DFT results

r²SCAN+rVV10 gives In<sub>2</sub>AgPSe<sub>2</sub> in No. 119 a cell volume V (12 atoms) of 322.6 Å³. DFT-PBE gives CoNiSi in F-43m a cell volume of 154.3 Å³ and a number of formula units Z of 4. DFT-PBEsol predicts that MgB<sub>7</sub> in No. 74 has a volume of the unit cell of 499.8 Å³ and a number of atoms in the cell of 64. r²SCAN+D3(BJ) predicts that ThCaI<sub>4</sub>Br<sub>2</sub> in No. 5 has a conventional cell volume of 670.8 Å³, a number of formula units Z of 2 and a volume per atom of 41.92 Å³. DFT-HSE06 predicts that GaB<sub>2</sub>Sb<sub>3</sub> in No. 156 has a unit cell volume (6 atoms) of 127.3 Å³. DFT-r2SCAN gives TaAlSr<sub>2</sub>O<sub>6</sub> in No. 123 a unit cell volume of 120.8 Å³ and a number of formula units Z of 1. rev-vdW-DF2 gives α-WB a volume of the conventional unit cell of 166.7 Å³ and a number of atoms in the cell of 16. DFT-r2SCAN gives MgIrSn in P4/nmm a unit cell volume (6 atoms) of 117.2 Å³. PET-OMat-S+D3(BJ) (machine-learned potential) predicts that zinc-blende CdO has a unit cell volume (Z = 4) of 133.7 Å³ and a volume per atom of 16.71 Å³. HSE06+D3 predicts that delta-GaSe in P63mc has a cell volume V of 400.5 Å³ and a number of formula units Z of 8. EAM (force field) predicts that TaW in Amm2 has a unit cell volume (Z = 6) of 201.5 Å³. r²SCAN+rVV10 predicts that PdTe<sub>2</sub>Se<sub>2</sub> in No. 12 has a unit cell volume of 272.0 Å³ and a number of formula units Z of 2. SevenNet-l3i5 (machine-learned potential) predicts that Sr3InO in Pm-3m has a volume of the conventional unit cell of 144.3 Å³ and a number of formula units Z of 1. DFT-r2SCAN gives Al<sub>3</sub>Ga<sub>2</sub>O<sub>8</sub> in No. 12 a volume of the conventional unit cell (26 atoms) of 253.0 Å³ and a volume per atom of 9.730 Å³. MS-PBEl predicts that PtTa in No. 129 has a cell volume of 65.80 Å³ and a number of atoms in the cell of 4. DFT-PBE predicts that Ga<sub>9</sub>NbTaZr in No. 8 has a unit cell volume of 399.9 Å³, a number of atoms in the cell of 24 and a volume per atom of 16.66 Å³.